strontium dioxide (SrO₂) in I4/mmm, #139, at 9 GPa / LDA / CBM effective mass: 0.54 mₑ
AuAsS₂ in Pm, #6 / r2SCAN+D4 / CBM effective mass: 0.30 mₑ